KAg5Si3O9 in P212121 by r2SCAN => shear elastic modulus 11 GPa, Young's modulus 31 GPa
Y5In in Cmmm by r2SCAN => shear elastic modulus 26.4 GPa, Young's modulus 66.3 GPa, Poisson's ratio 0.25, density 5.06 g/cm3, incompressibility K 45.0 GPa, universal anisotropy factor A_U 0.52
Ti2Ni2SnSb in I-42d by r2SCAN => shear elastic modulus 74.1 GPa, Young's modulus 189 GPa, Poisson's ratio 0.27, density 7.32 g/cm3, incompressibility K 138 GPa, universal anisotropy factor A_U 0.00
SrMgP3O2N5 in P21/c by r2SCAN => shear elastic modulus 66 GPa, Young's modulus 165 GPa
Sc7HfO4N4 in P4/mmm by PBEsol => shear elastic modulus 154 GPa, Young's modulus 373 GPa
MnIrAsO6 in P-31c by r²SCAN+U => shear elastic modulus 70.1 GPa, Young's modulus 178 GPa, Poisson's ratio 0.27, density 7.19 g/cm3, incompressibility K 114 GPa, universal anisotropy factor A_U 0.84
Sc2CrVO6 in R3 by r²SCAN+U => shear elastic modulus 76.3 GPa, Young's modulus 204 GPa, Poisson's ratio 0.33, density 4.48 g/cm3, incompressibility K 201 GPa, universal anisotropy factor A_U 0.17
FePd2Au in I4/mmm by r2SCAN => shear elastic modulus 53 GPa, Young's modulus 145 GPa